Simulation summary

Within r²SCAN+rVV10 with HSE06 band edges, Mg on La's site in LaPS4 [I41/acd] (site 8a at 0 0.25 0.38) is found to have a unpaired electrons (charge +1) of 0.00, a unpaired electrons (charge 0) of 1 and a unpaired electrons (charge -1) of 0.00.

Within r²SCAN with HSE06 band edges, a substitutional nitrogen impurity at the oxygen site (N_O) in La3YO6 [R-3, No. 148] (Wyckoff site 18f, x = 0.03, y = 0.21, z = 0.41) is found to have a unpaired electrons (charge +2) of 1, a unpaired electrons (charge 0) of 1 and a unpaired electrons (charge -1) of 0.00.

A tantalum-on-lithium antisite (Ta_Li) in LiTaO3 [Pnma, No. 62] was studied in r²SCAN with HSE06 band edges (remark: further charges may be stable), where its unpaired electrons (charge +4) equals 0.00, its unpaired electrons (charge +3) equals 1 and its unpaired electrons (charge +2) equals 0.00.

A substitutional nitrogen impurity at the sulfur site (N_S) in Cu2SiSeS2 [Imm2, No. 44] was studied in r²SCAN with HSE06 band edges (remark: further charges may be stable), where its unpaired electrons (charge 0) equals 1 and its unpaired electrons (charge -1) equals 0.00.